Computed values

According to r2SCAN meta-GGA, Y2Pd5Si2 [P4/mmm, no. 123] has a formation energy of -1.0 eV/atom.

At the r2SCAN meta-GGA level, Nb2VAlN2 [Imm2, no. 44] shows a formation energy of -0.7 eV/atom.

At the HSE06 hybrid DFT level, kesterite-type Cu2ZnSnSe4 (+1.5% shear strain between [100] and [001]) shows a computed smallest direct gap of 0.780 eV. Experiment gives unstrained Cu2ZnSnSe4 (tetragonal, I-4) a band gap of 1.0 eV.

At the HSE06 hybrid DFT level, HfZrTi2P2 [I4mm] shows a computed band gap of 0.0 eV.